| crystal | space group | functional | result |
|---|---|---|---|
| FrAs4O6I | P6/mmm | r2SCAN+rVV10 | average partial charge on francium by Bader partitioning 0.93 e; average partial charge on arsenic by Bader partitioning 1.73 e; average partial charge on oxygen by Bader partitioning -1.21 e; average partial charge on iodine by Bader partitioning -0.60 e |
| HfNiPdSn | F-43m | r2SCAN | average partial charge on hafnium by Bader partitioning 1.64 e; average partial charge on nickel by Bader partitioning -0.66 e; average partial charge on palladium by Bader partitioning -1.02 e; average partial charge on tin by Bader partitioning 0.04 e |
| Ba5Ti2As6 | Pbam | r2SCAN+rVV10 | average partial charge on barium by Bader partitioning 1.33 e; average partial charge on titanium by Bader partitioning 1.48 e; average partial charge on arsenic by Bader partitioning -1.60 e |
| CrRaN3 | P2_1/m | r2SCAN | average partial charge on radium by Bader partitioning 1.53 e; average partial charge on chromium by Bader partitioning 1.56 e; average partial charge on nitrogen by Bader partitioning -1.03 e |
| TlIBr | I4/mmm | r2SCAN+rVV10 | average partial charge on thallium by Bader partitioning 0.68 e; average partial charge on iodine by Bader partitioning -0.08 e; average partial charge on bromine by Bader partitioning -0.59 e |
| PaTl2Sb2Se6 | C2/m | r2SCAN+rVV10 | average partial charge on thallium by Bader partitioning 0.57 e; average partial charge on protactinium by Bader partitioning 2.06 e; average partial charge on antimony by Bader partitioning 1.06 e; average partial charge on selenium by Bader partitioning -0.89 e |
| Al2TaTi5 | Pbam | r2SCAN | average partial charge on titanium by Bader partitioning 0.63 e; average partial charge on tantalum by Bader partitioning -1.21 e; average partial charge on aluminum by Bader partitioning -0.97 e |
| Ga2IrTi3 | P4/mmm | r2SCAN | average partial charge on titanium by Bader partitioning 1.18 e; average partial charge on iridium by Bader partitioning -1.80 e; average partial charge on gallium by Bader partitioning -0.87 e |
| Mn3IBr7 | Cm | r2SCAN+U+rVV10 | average partial charge on manganese by Bader partitioning 1.37 e; average partial charge on iodine by Bader partitioning -0.40 e; average partial charge on bromine by Bader partitioning -0.53 e |
| Al2Ba4NaB8O18Br3 | P4_2nm | r2SCAN | average partial charge on sodium by Bader partitioning 0.90 e; average partial charge on barium by Bader partitioning 1.65 e; average partial charge on aluminum by Bader partitioning 2.58 e; average partial charge on boron by Bader partitioning 2.42 e; average partial charge on oxygen by Bader partitioning -1.65 e; average partial charge on bromine by Bader partitioning -0.77 e |
| Ra2LaC3O9F | P2_1/m | r2SCAN | average partial charge on radium by Bader partitioning 1.73 e; average partial charge on lanthanum by Bader partitioning 2.31 e; average partial charge on carbon by Bader partitioning 2.34 e; average partial charge on oxygen by Bader partitioning -1.33 e; average partial charge on fluorine by Bader partitioning -0.84 e |
| Ca3As4 | Fdd2 | r2SCAN+rVV10 | average partial charge on calcium by Bader partitioning 1.42 e; average partial charge on arsenic by Bader partitioning -1.07 e |
| Al2La4Ca | R-3m | r2SCAN | average partial charge on calcium by Bader partitioning 1.19 e; average partial charge on lanthanum by Bader partitioning 0.68 e; average partial charge on aluminum by Bader partitioning -1.96 e |
| Al2W5V | P-4m2 | r2SCAN | average partial charge on vanadium by Bader partitioning 0.81 e; average partial charge on tungsten by Bader partitioning -0.78 e; average partial charge on aluminum by Bader partitioning 1.55 e |
| Au4Zr | I4/m | r2SCAN | average partial charge on zirconium by Bader partitioning 1.86 e; average partial charge on gold by Bader partitioning -0.47 e |
| Bi2DyO4Cl | P4/mmm | r2SCAN | average partial charge on dysprosium by Bader partitioning 2.25 e; average partial charge on bismuth by Bader partitioning 1.89 e; average partial charge on oxygen by Bader partitioning -1.31 e; average partial charge on chlorine by Bader partitioning -0.78 e |
| TlBa6Te2I3 | C2/m | r2SCAN+rVV10 | average partial charge on thallium by Bader partitioning -2.15 e; average partial charge on barium by Bader partitioning 1.29 e; average partial charge on tellurium by Bader partitioning -1.47 e; average partial charge on iodine by Bader partitioning -0.89 e |
| Y6BiP2S3 | C2/m | r2SCAN | average partial charge on yttrium by Bader partitioning 1.77 e; average partial charge on bismuth by Bader partitioning -1.67 e; average partial charge on phosphorus by Bader partitioning -2.06 e; average partial charge on sulfur by Bader partitioning -1.62 e |
| Na3RhTi2S6 | C2/m | r2SCAN | average partial charge on sodium by Bader partitioning 0.85 e; average partial charge on rhodium by Bader partitioning 0.63 e; average partial charge on titanium by Bader partitioning 1.74 e; average partial charge on sulfur by Bader partitioning -1.11 e |
| C2H18MnN2O12S2 | P-1 | r2SCAN+U+rVV10 | average partial charge on nitrogen by Bader partitioning -1.17 e; average partial charge on hydrogen by Bader partitioning 0.47 e; average partial charge on manganese by Bader partitioning 1.64 e; average partial charge on carbon by Bader partitioning 0.31 e; average partial charge on sulfur by Bader partitioning 4.07 e; average partial charge on oxygen by Bader partitioning -1.38 e |
| AgPt2Ca4 | R-3m | r2SCAN | average partial charge on calcium by Bader partitioning 1.32 e; average partial charge on platinum by Bader partitioning -2.21 e; average partial charge on silver by Bader partitioning -0.86 e |
| Zr3Ac2K2O10 | I4/mmm | r2SCAN | average partial charge on potassium by Bader partitioning 0.84 e; average partial charge on actinium by Bader partitioning 2.29 e; average partial charge on zirconium by Bader partitioning 2.60 e; average partial charge on oxygen by Bader partitioning -1.41 e |
| CuAgBaF6 | C2 | r2SCAN+U | average partial charge on silver by Bader partitioning 1.25 e; average partial charge on barium by Bader partitioning 1.77 e; average partial charge on copper by Bader partitioning 1.42 e; average partial charge on fluorine by Bader partitioning -0.74 e |
| V3O5 | P-1 | r2SCAN+U | average partial charge on vanadium by Bader partitioning 2.04 e; average partial charge on oxygen by Bader partitioning -1.22 e |